Calculated properties

| Formula | Theory | Work of separation [J/m²] | Work of adhesion (at most twice the metal's surface energy) [J/m²] | Contact angle [degrees] | Spacing [Å] |
|---|---|---|---|---|---|
| Al(001)/Zr-terminated ZrB2(0001) (aluminium diboride type) | r²SCAN+rVV10 | 3.92 | 2.39 | 0 | 2.37 |